Pb2ZrF8 (space group Pnma) was studied in r²SCAN (remark: has imaginary modes), where its optical dielectric constant equals 3.10, its RI equals 1.76, its birefringence equals 0.032, its R (below E_g) equals 0.076, its electronic polarisability equals 15.0 Å³ per formula unit and its highest LO frequency of the IR-active modes equals 553 cm⁻¹.
Within HSE06, Cs2Hg3Sn2S8 (space group P-1) is found to have an optical dielectric constant of 4.85, a RI of 2.20, a birefringence of 0.165, a R (below E_g) of 0.141 and an electronic polarisability of 58.4 Å³ per formula unit.
Within HSE06, on the structure from r²SCAN+U+rVV10, rhombohedral BiFeO3 is found to have an optical dielectric constant of 6.43.
CdSbS2Br (space group C2/m, #12) was studied in r²SCAN, where its optical dielectric constant equals 7.24, its vibrational part of the static dielectric constant equals 27.2, its RI equals 2.69, its birefringence equals 0.557, its R (below E_g) equals 0.210 and its electronic polarisability equals 20.4 Å³ per formula unit.